Computed values

[GGA-PBEsol] Mg2Sb (space group Fm-3m): cell volume (Z = 4) = 321.8 Å³
[r2SCAN+D3(BJ)] LaAuTi2O6 (space group P4/mmm): volume of the unit cell = 116.6 Å³, number of formula units Z = 1, volume per atom = 11.66 Å³
[GGA-PBEsol] HgRhO2 (space group R-3m): unit cell volume (hexagonal axes) = 169.8 Å³, number of formula units Z = 3
[r²SCAN] Rb2Cd2F4BrCl (space group I4mm): unit cell volume = 472.9 Å³, number of atoms in the cell = 20
[r²SCAN] Mg4Zr4NiPd7 (space group Cm): unit cell volume = 562.5 Å³, number of formula units Z = 2
[GGA-PBEsol] Ga2B5N6P (space group R3m): cell volume V (hexagonal axes) = 343.7 Å³, number of formula units Z = 3
[GGA-PBEsol] Ag7Sn2 (space group P-3m1): volume of the unit cell = 162.8 Å³, number of atoms in the cell = 9
[r²SCAN] Zr2TiN2 (space group R-3m): unit cell volume (hexagonal axes, 15 atoms) = 201.2 Å³